r2SCAN run on MgNb (C2/m) finished: volume of the unit cell = 953.8 Å³, number of formula units Z = 24, volume per atom = 19.87 Å³
r2SCAN+D3(BJ) run on As4Se5 (P21/m) finished: volume of the unit cell (18 atoms) = 500.1 Å³
PET-OMat-S (machine-learned potential) run on WHfN2 (P-6m2, #187) finished: volume of the unit cell = 44.07 Å³, number of atoms in the cell = 4
PBEsol run on GeSnO3 (R-3c, #167) finished: volume of the unit cell (hexagonal axes, Z = 6) = 373.4 Å³
rVV10 run on MoCr2Te6 (C2/m, #12) (remark: doubtful) finished: volume of the unit cell = 479.2 Å³, number of formula units Z = 2
r2SCAN run on NbTaO5 (P2/m, #10) finished: volume of the unit cell = 172.9 Å³, number of formula units Z = 2, volume per atom = 12.35 Å³
MACE-MPA-0 (machine-learned potential) run on NbTi2N3 (Cmmm, #65) finished: volume of the unit cell = 240.4 Å³, number of formula units Z = 4, volume per atom = 10.02 Å³
MACE-MPA-0 (machine-learned potential) run on Zn2Au2MgBa (C2/m, #12) finished: volume of the unit cell = 277.6 Å³, number of atoms in the cell = 12
AM05 run on rutile-type NiF2 finished: volume of the unit cell (6 atoms) = 65.94 Å³
PBE run on Nb2AsP (Imm2) finished: volume of the unit cell = 134.5 Å³, number of atoms in the cell = 8
r2SCAN run on Bi2Pt2Li3Na (I-42d, #122) finished: volume of the unit cell = 578.6 Å³, number of formula units Z = 4
GFN1-xTB (tight binding) run on β-Si3N4 (P63/m) finished: volume of the unit cell (14 atoms) = 158.6 Å³, volume per atom = 11.33 Å³
LDA run on InHg2CuSe4 (I-4, #82) finished: volume of the unit cell = 412.4 Å³, number of formula units Z = 2
PBE run on InPd2Hf2 (P4/mbm, #127) finished: volume of the unit cell (10 atoms) = 193.7 Å³
r2SCAN run on Zn2Mg5Se7 (Immm, #71) finished: volume of the unit cell (28 atoms) = 559.0 Å³
PBEsol run on Zn2HgCdS4 (P3m1, #156) finished: volume of the unit cell (8 atoms) = 175.9 Å³, volume per atom = 21.98 Å³